r²SCAN gives Au₆ZnGe in I4/mmm a worst-axis ρ0λ of 14.4 ×10⁻¹⁶ Ω m². r²SCAN gives TiRh3Ga2 in P4/mmm a worst-axis ρ0λ of 16.0 ×10⁻¹⁶ Ω m². r²SCAN predicts that Mn₂RuIr in P4/mmm has a worst-axis ρ0λ of 12.3 ×10⁻¹⁶ Ω m². r²SCAN gives In₃Ga₄Ge₂ in P6̄2m a worst-axis ρ0λ of 13.8 ×10⁻¹⁶ Ω m². r²SCAN gives Rh₂Zn₂Al₇ in C2/m a worst-axis ρ0λ of 25.3 ×10⁻¹⁶ Ω m². r²SCAN predicts that L10 PtHg has a worst-axis ρ0λ of 15.0 ×10⁻¹⁶ Ω m². r²SCAN predicts that CaPd₇Bi₂ in I4/mmm has a worst-axis ρ0λ of 24.5 ×10⁻¹⁶ Ω m². r²SCAN predicts that DyCuSn in P6₃mc has a worst-axis ρ0λ of 136 ×10⁻¹⁶ Ω m². r²SCAN predicts that Ca₂Zn₃Ga₄Si in P4̄m2 has a worst-axis ρ0λ of 143 ×10⁻¹⁶ Ω m². r²SCAN predicts that Sc4TeSe3 in Pmmm has a worst-axis ρ0λ of 20.3 ×10⁻¹⁶ Ω m². r²SCAN predicts that Mg₁₁Ir₄In₉ in Cmmm has a worst-axis ρ0λ of 22.3 ×10⁻¹⁶ Ω m². r²SCAN gives Ti₂CAs in R3m a worst-axis ρ0λ of 11.2 ×10⁻¹⁶ Ω m². r²SCAN predicts that HfCuSiP in P4/nmm has a worst-axis ρ0λ of 61.9 ×10⁻¹⁶ Ω m². r²SCAN gives Ni₆Pt₁₂Cu in R3̄ a worst-axis ρ0λ of 15.5 ×10⁻¹⁶ Ω m² and a degree of spin polarization of the current of 31 %. r²SCAN gives CaPd₂Zn₉ in P6/mmm a worst-axis ρ0λ of 15.1 ×10⁻¹⁶ Ω m². r²SCAN gives MnRhGe in Ima2 a worst-axis ρ0λ of 46.7 ×10⁻¹⁶ Ω m² and a degree of spin polarization of the current of 26 %. r²SCAN gives MnTi₆S₁₂ in C2/m a worst-axis ρ0λ of 146 ×10⁻¹⁶ Ω m² and a degree of spin polarization of the current of -35 %. r²SCAN gives NiSbSe in Pmn2₁ a worst-axis ρ0λ of 19.3 ×10⁻¹⁶ Ω m² and a degree of spin polarization of the current of 5 %. r²SCAN gives CaMg₂Au₂In₂ in R3̄m a worst-axis ρ0λ of 16.3 ×10⁻¹⁶ Ω m². r²SCAN gives Sr₂Ni₃AgSb₄ in P4̄m2 a worst-axis ρ0λ of 27.4 ×10⁻¹⁶ Ω m². r²SCAN predicts that Sr₁₂Sn₄N₃ in P4/mmm has a worst-axis ρ0λ of 93.5 ×10⁻¹⁶ Ω m² and a degree of spin polarization of the current of -3 %. r²SCAN gives Y₈SiAs₄S₃ in R3̄m a worst-axis ρ0λ of 27.2 ×10⁻¹⁶ Ω m². r²SCAN predicts that SrCo₂GeN in Cmcm has a worst-axis ρ0λ of 31.2 ×10⁻¹⁶ Ω m². r²SCAN gives Zr₂MnAu in P4/mmm a worst-axis ρ0λ of 13.2 ×10⁻¹⁶ Ω m² and a degree of spin polarization of the current of 39 %. r²SCAN predicts that Pd₃Pt₂Sb₂ in C2/m has a worst-axis ρ0λ of 20.5 ×10⁻¹⁶ Ω m². r²SCAN predicts that CrMnZn in Imm2 has a worst-axis ρ0λ of 224 ×10⁻¹⁶ Ω m² and a degree of spin polarization of the current of 42 %. r²SCAN gives Y₃ScSe₄ in Cmmm a worst-axis ρ0λ of 11.6 ×10⁻¹⁶ Ω m². r²SCAN predicts that Sr₂Pt₆GeSi in C2/m has a worst-axis ρ0λ of 34.1 ×10⁻¹⁶ Ω m². r²SCAN gives MnCoP₂ in P2₁/m a worst-axis ρ0λ of 41.3 ×10⁻¹⁶ Ω m². r²SCAN predicts that Nb6Cu7 in R-3m has a worst-axis ρ0λ of 16.5 ×10⁻¹⁶ Ω m² and a degree of spin polarization of the current of -2 %. r²SCAN gives Co₃Ni₁₂Al in P4/mmm a worst-axis ρ0λ of 14.2 ×10⁻¹⁶ Ω m² and a degree of spin polarization of the current of 52 %. r²SCAN gives CaCu3Zn2 in Cmcm a worst-axis ρ0λ of 22.5 ×10⁻¹⁶ Ω m².